compound; symmetry; method; result
Ga2Br4ICl; Cm, No. 8; r²SCAN+D3(BJ); "volume of the conventional unit cell 455.6 Å³; number of formula units Z 2"
Sc3RuGa2Al3; P-62m, No. 189; vdW-DF; "conventional cell volume 166.9 Å³; number of formula units Z 1"
RbAuS3; C2/c, No. 15; r²SCANh; "unit cell volume 571.6 Å³; number of atoms in the cell 20"
Nb; -; DFT (PBE); cell volume V (2 atoms) 36.02 Å³
C6H5IN2; P-1, No. 2; rVV10; unit-cell volume (Z = 2) 368.2 Å³
Pb2SeS; P4/mmm, No. 123; DFT (r2SCAN); "conventional cell volume 112.4 Å³; number of formula units Z 1; volume per atom 28.10 Å³"
Fr2LiYBr6; Fm-3m, No. 225; r²SCAN+rVV10; "volume of the conventional unit cell 1340 Å³; number of formula units Z 4"
L12 TiAl3; Pm-3m; DFT (PBE); volume of the unit cell (4 atoms) 62.93 Å³
FeSi2C6P6; P-31m, No. 162; rVV10; unit cell volume (Z = 1) 278.7 Å³
PbSn2PoTe2; Pnma, No. 62; r²SCAN+rVV10; "conventional cell volume 804.0 Å³; number of formula units Z 4; volume per atom 33.50 Å³"
Si3Ge; Fm-3m, No. 225; DFT (LDA); "volume of the unit cell 243.6 Å³; number of formula units Z 4"
PbN3Br; Pnma, No. 62; r²SCAN+rVV10; "unit cell volume 368.3 Å³; number of atoms in the cell 20"
RuBi4I2; I4/m; r²SCAN+rVV10; "cell volume 959.3 Å³; number of formula units Z 4"
stephanite (Ag5SbS4); -; DFT (r2SCAN); "unit cell volume (Z = 4) 850.0 Å³; volume per atom 21.25 Å³"
Ta2MoSi; Ama2; r²SCAN+SOC; "volume of the conventional unit cell 253.4 Å³; number of atoms in the cell 16"
TlAg2AlS4; I-4; r²SCAN+rVV10; "cell volume V 368.6 Å³; number of formula units Z 2"